{"formula": "TiRhCu", "sg": "C2/c", "xc": "r2SCAN", "reflectance at 450 nm [%]": 56, "reflectance at 550 nm [%]": 55, "reflectance at 633 nm [%]": 56, "reflectance at 650 nm [%]": 55}
{"formula": "YZn17Al", "sg": "R3m", "xc": "r2SCAN", "reflectance at 450 nm [%]": 74, "reflectance at 550 nm [%]": 73, "reflectance at 633 nm [%]": 70, "reflectance at 650 nm [%]": 70}
{"formula": "IrGe2", "sg": "Pnnm", "xc": "r2SCAN", "reflectance at 450 nm [%]": 40, "reflectance at 550 nm [%]": 40, "reflectance at 633 nm [%]": 39, "reflectance at 650 nm [%]": 39}
{"formula": "Mg₃Au₅", "sg": "Cmmm", "xc": "r2SCAN", "reflectance at 450 nm [%]": 75, "reflectance at 550 nm [%]": 81, "reflectance at 633 nm [%]": 81, "reflectance at 650 nm [%]": 81}
{"formula": "Zr5TaC6", "sg": "C2/m", "xc": "r2SCAN", "reflectance at 450 nm [%]": 40, "reflectance at 550 nm [%]": 40, "reflectance at 633 nm [%]": 42, "reflectance at 650 nm [%]": 42}
{"formula": "RhPd₃Si₂", "sg": "Pmc2₁", "xc": "r2SCAN", "reflectance at 450 nm [%]": 47, "reflectance at 550 nm [%]": 50, "reflectance at 633 nm [%]": 51, "reflectance at 650 nm [%]": 52}
{"formula": "Pd₃Se", "sg": "Immm", "xc": "r2SCAN", "reflectance at 450 nm [%]": 58, "reflectance at 550 nm [%]": 56, "reflectance at 633 nm [%]": 54, "reflectance at 650 nm [%]": 54}
{"formula": "La4P3", "sg": "I-43d", "xc": "r2SCAN+rVV10", "reflectance at 450 nm [%]": 30, "reflectance at 550 nm [%]": 29, "reflectance at 633 nm [%]": 36, "reflectance at 650 nm [%]": 36}
{"formula": "Sc6Ag5In", "sg": "Cmmm", "xc": "r2SCAN", "reflectance at 450 nm [%]": 40, "reflectance at 550 nm [%]": 38, "reflectance at 633 nm [%]": 43, "reflectance at 650 nm [%]": 44}
{"formula": "Ca₃Cu₄Zn₂", "sg": "C2/m", "xc": "r2SCAN", "reflectance at 450 nm [%]": 61, "reflectance at 550 nm [%]": 68, "reflectance at 633 nm [%]": 72, "reflectance at 650 nm [%]": 73}
{"formula": "TaNiPd", "sg": "Cmcm", "xc": "r2SCAN", "reflectance at 450 nm [%]": 51, "reflectance at 550 nm [%]": 53, "reflectance at 633 nm [%]": 52, "reflectance at 650 nm [%]": 52}
{"formula": "Y₂Pd₄GaSn₃", "sg": "P4̄m2", "xc": "r2SCAN", "reflectance at 450 nm [%]": 40, "reflectance at 550 nm [%]": 49, "reflectance at 633 nm [%]": 60, "reflectance at 650 nm [%]": 62}